formula	symmetry	theory	remark	result
kosmochlor (NaCrSi2O6)	-	HSEsol	-	cell volume (40 atoms) 411.6 Å³; volume per atom 10.29 Å³
Ta3V3Nb	R-3	HSE06	doubtful: it relaxed to a cell whose proportions differ from the given one's by over 8%	unit-cell volume (hexagonal axes, 42 atoms) 672.7 Å³; volume per atom 16.02 Å³
CsInS2	I4/mcm	PBE	-	cell volume V (Z = 4) 509.6 Å³
YCoIn2	Cmcm	HSE06	-	unit cell volume (Z = 4) 326.1 Å³; volume per atom 20.38 Å³
Pd2VO6	P42/mnm	r2SCAN	-	cell volume (18 atoms) 186.1 Å³
Ti2Te3	C2/m	r2SCAN	-	volume of the unit cell (20 atoms) 509.1 Å³; volume per atom 25.46 Å³
γ-titanium aluminide	-	revPBE+D3	-	cell volume V 30.40 Å³; number of formula units Z 1
Ti8NiCd3	P4/mmm	PET-OMat-S (machine-learned potential)	-	volume of the conventional unit cell 210.8 Å³; number of atoms in the cell 12